First-principles data

Na4Ca5Mn2Te9 (C2/m, #12) / r2SCAN / conventional cell volume (40 atoms): 1222 Å³
W3Ge5As (C2, #5) / LDA / unit cell volume (18 atoms): 269.4 Å³
NiAs-type CrTe (P63/mmc) / r2SCAN+rVV10 / unit cell volume: 93.52 Å³ / number of formula units Z: 2
YNiAlGa (Cmc21) / r2SCAN / volume of the unit cell (Z = 4): 278.8 Å³
ScTi2Co3 (P4/mmm, #123) / r2SCAN+rVV10 / volume of the unit cell: 83.52 Å³ / number of formula units Z: 1
stannite copper zinc germanium selenide / AM05 / volume of the conventional unit cell (Z = 2): 345.1 Å³
MnFe3 (Cmmm) / SevenNet-l3i5 (machine-learned potential) / volume of the conventional unit cell (Z = 2): 86.06 Å³
NbMoPd (P4/nmm, #129) / r2SCAN / volume of the unit cell: 97.14 Å³ / number of formula units Z: 2
Nb3Co3Cu4 (P3m1, #156) / PBEsol / unit-cell volume (Z = 1): 131.9 Å³
TaRuCo2 (P4/mmm) / RPBE / cell volume V (4 atoms): 52.83 Å³ / volume per atom: 13.21 Å³
Sr2IrRuFe2Ge4 (C222, #21) / HSEsol (remark: doubtful) / cell volume V: 364.5 Å³ / number of atoms in the cell: 20
SrCaCu2Si2 (P4mm) / PBEsol / volume of the conventional unit cell: 119.7 Å³ / number of atoms in the cell: 6